Ru3MoSi2 (space group P4/mmm); r²SCAN; cell volume V (6 atoms): 78.57 Å³; volume per atom: 13.09 Å³
Al2Ga2InYAs6 (space group Cm); GGA-PBEsol; cell volume V (24 atoms): 605.7 Å³
InGa3Se3S (space group P3m1); PET-OMAD-S+D3(BJ) (machine-learned potential); volume of the conventional unit cell (8 atoms): 185.4 Å³
In2AgLiTe4 (space group I-4); GGA-PBEsol; cell volume: 522.4 Å³; number of atoms in the cell: 16
Ga4Ba (space group I4/mmm); r²SCAN; unit cell volume (Z = 2): 223.5 Å³; volume per atom: 22.35 Å³
Zr5C2N3 (space group P-6m2); optB86b-vdW; unit-cell volume (Z = 1): 127.5 Å³
PtPd5V2 (space group I4/mmm); SevenNet-l3i5 (machine-learned potential) (remark: not the ground state); cell volume V (16 atoms): 239.1 Å³
Zr2CN (space group P4/mmm); GGA-PBE; unit cell volume (4 atoms): 50.60 Å³
TaNb2AsP2 (space group Imm2); r²SCAN; volume of the conventional unit cell: 394.3 Å³; number of atoms in the cell: 24
zircon-type ScVO4 (space group I41/amd); r2SCAN+rVV10; unit-cell volume (Z = 4): 279.1 Å³
Ca2Au5Ge3 (space group Ibam); r²SCAN; cell volume (40 atoms): 825.6 Å³; volume per atom: 20.64 Å³
rutile-type SiO2; BLYP; unit cell volume: 50.00 Å³; number of atoms in the cell: 6; volume per atom: 8.333 Å³
TiZrPbSrO6 (space group I-4); MACE-MPA-0 (machine-learned potential); unit cell volume: 269.0 Å³; number of atoms in the cell: 20; volume per atom: 13.45 Å³
Ru3W (space group I4/mmm); GGA-PBEsol; volume of the unit cell: 111.5 Å³; number of atoms in the cell: 8; volume per atom: 13.93 Å³
BeBaTe2 (space group I-42d); r2SCAN+rVV10; cell volume: 492.5 Å³; number of atoms in the cell: 16
Sn2GeSeTe2 (space group P21/m); GGA-PBE; volume of the conventional unit cell (Z = 2): 353.8 Å³
BeMgC4 (space group Cmmm); GGA-PBEsol; cell volume V (Z = 2): 132.3 Å³
Mg4Hg2S3Se3 (space group P3m1); MACE-MPA-0+D3(BJ) (machine-learned potential); unit cell volume (12 atoms): 305.4 Å³
Gd4CaO7 (space group P-1); r²SCAN; unit-cell volume (Z = 4): 717.1 Å³
Pb3CdSe2Te2 (space group R3m); GFN1-xTB (tight binding); unit-cell volume (hexagonal axes): 663.5 Å³; number of atoms in the cell: 24; volume per atom: 27.65 Å³
Pd3Se2 (space group R32); TM; unit-cell volume (hexagonal axes, Z = 3): 276.5 Å³; volume per atom: 18.43 Å³
rock-salt CaSe (space group Fm-3m); rSCAN; unit cell volume (8 atoms): 209.2 Å³
Si2SnGeO8 (space group Cmm2); PET-MAD-S 1.6 (machine-learned potential); cell volume V (24 atoms): 220.5 Å³
Sr3MnTiO7 (space group I4mm); r2SCAN+U; unit cell volume: 300.2 Å³; number of formula units Z: 2
CaBa3S4 (space group P4/mmm); GGA-PBEsol; unit cell volume: 237.8 Å³; number of formula units Z: 1
Ru5NbGe4 (space group P4/mmm); r²SCAN; volume of the conventional unit cell: 140.1 Å³; number of atoms in the cell: 10; volume per atom: 14.01 Å³
orthorhombic SiAs2; HSE06+D3; unit-cell volume (24 atoms): 566.1 Å³
NiGe (space group P63/mmc); r²SCAN; unit cell volume: 55.02 Å³; number of formula units Z: 2; volume per atom: 13.76 Å³
chalcopyrite-ordered Ga2AsSb; HSE; unit cell volume (16 atoms): 412.4 Å³
La2CuSnO6 (space group P21/c); r²SCAN; conventional cell volume: 262.6 Å³; number of atoms in the cell: 20
vacancy-ordered double perovskite SnK2Br6 (space group Fm-3m); r²SCAN; volume of the unit cell: 1204 Å³; number of formula units Z: 4
PbPt6Ta (space group P4/mmm); r²SCAN; unit-cell volume (Z = 1): 132.0 Å³; volume per atom: 16.50 Å³